Calculated properties

With DFT (r2SCAN), we obtain for Ir5ZnIn2B2 (P4/mbm) a unit-cell volume of 270.2 Å³ and a number of atoms in the cell of 20.

Calculations on Co2HfSnO6 (P-3m1) with r2SCAN+U+rVV10 yield a unit-cell volume (10 atoms) of 117.1 Å³ and a volume per atom of 11.71 Å³.

Calculations on Ta2ZrGe6 (C222) with SevenNet-l3i5 (machine-learned potential) yield a unit-cell volume of 307.9 Å³ and a number of atoms in the cell of 18.

Calculations on Co2AlPb2 (P-3m1) with r2SCAN+rVV10 yield a unit-cell volume of 95.14 Å³ and a number of atoms in the cell of 5.

With r2SCAN+rVV10, we obtain for Rb3Mn2As2Cl (Cmcm) a unit-cell volume of 953.3 Å³ and a number of formula units Z of 4.

Calculations on Ba2Ca4Ni (I4/mmm) with DFT (r2SCAN) yield a unit-cell volume (14 atoms) of 670.0 Å³.

Calculations on CaAuPb2 (P4/nmm) with PET-OMat-S (machine-learned potential) (remark: doubtful: it relaxed to a cell whose proportions differ from the given one's by over 8%) yield a unit-cell volume of 218.6 Å³ and a number of formula units Z of 2.

With HSEsol, we obtain for Rb2CuAuBr6 (C2/m) a unit-cell volume of 633.8 Å³, a number of atoms in the cell of 20 and a volume per atom of 31.69 Å³.

With DFT (r2SCAN), we obtain for LaScF6 (Fm-3m) a unit-cell volume of 660.5 Å³ and a number of atoms in the cell of 32.

With BEEF-vdW, we obtain for Sr2CaInN3 (P4/mmm) a unit-cell volume of 139.6 Å³ and a number of atoms in the cell of 7.

With r2SCAN+D4, we obtain for NH4HPCl3 (C2/m) a unit-cell volume of 628.0 Å³, a number of atoms in the cell of 40 and a volume per atom of 15.70 Å³.

With rev-vdW-DF2, we obtain for ScSI (Pmmn) a unit-cell volume of 175.1 Å³, a number of atoms in the cell of 6 and a volume per atom of 29.19 Å³.

Calculations on Hf2TiSiO8 (I-4m2) with DFT (r2SCAN) yield a unit-cell volume (Z = 2) of 273.0 Å³.

Calculations on ordered CuS0.5Te0.5 (R3m) with PET-MAD-S 1.6 (machine-learned potential) yield a unit-cell volume (hexagonal axes) of 496.2 Å³ and a number of atoms in the cell of 24.

Calculations on MgY2Te4 (P-6m2) with MACE-MPA-0 (machine-learned potential) yield a unit-cell volume (Z = 1) of 287.0 Å³.

Calculations on AuIn2Sn2 (Aea2) with DFT-PBEsol yield a unit-cell volume (20 atoms) of 484.9 Å³.

Calculations on chalcopyrite CuAlS2 with r2SCAN+rVV10 yield a unit-cell volume of 291.0 Å³ and a number of formula units Z of 4.

Calculations on hcp Mn with MACE-MPA-0 (machine-learned potential) yield a unit-cell volume of 21.99 Å³ and a number of atoms in the cell of 2.

Calculations on Hf2CuAs4 (P-4m2) with MACE-MPA-0 (machine-learned potential) yield a unit-cell volume of 128.8 Å³ and a number of atoms in the cell of 7.

Calculations on La2Pt2Bi (P4/mbm) with DFT (r2SCAN) yield a unit-cell volume (Z = 2) of 255.2 Å³.

With DFT (r2SCAN), we obtain for Mg6B2N (P-6m2) a unit-cell volume (Z = 2) of 278.5 Å³.

With PBEsol+SOC, we obtain for MgY2Ag (Fm-3m) a unit-cell volume of 393.1 Å³ and a number of formula units Z of 4.

Calculations on NaLiTe2 (P3m1) with DFT (r2SCAN) yield a unit-cell volume of 233.1 Å³ and a number of atoms in the cell of 8.

Calculations on Zr2Ni12P7 (P-6) with DFT (r2SCAN) yield a unit-cell volume (Z = 1) of 246.8 Å³.

Calculations on Hg2CdTe3 (Cmc21) with r2SCAN+rVV10 yield a unit-cell volume of 833.3 Å³, a number of atoms in the cell of 24 and a volume per atom of 34.72 Å³.

Calculations on Na2RuF6 (P-31m) with DFT (r2SCAN) yield a unit-cell volume (Z = 1) of 117.9 Å³.

With DFT-PBE, we obtain for Si3Ge5 (P-43m) a unit-cell volume (8 atoms) of 180.2 Å³.

With DFT (r2SCAN), we obtain for LiTaO3 (Pnma) a unit-cell volume of 202.7 Å³ and a number of atoms in the cell of 20.

With r2SCAN+rVV10, we obtain for Rb3PaPo4 (Cmmm) a unit-cell volume of 712.3 Å³, a number of formula units Z of 2 and a volume per atom of 44.52 Å³.

Calculations on MgCd2Mn3Te6 (P4/mmm) with MACE-MPA-0 (machine-learned potential) yield a unit-cell volume (12 atoms) of 317.6 Å³.

With DFT (r2SCAN), we obtain for Mn6RuGe (Fm-3m) a unit-cell volume of 448.6 Å³ and a number of atoms in the cell of 32.

With BEEF-vdW, we obtain for SrCu2Te2 (P-3m1) a unit-cell volume (5 atoms) of 134.0 Å³ and a volume per atom of 26.80 Å³.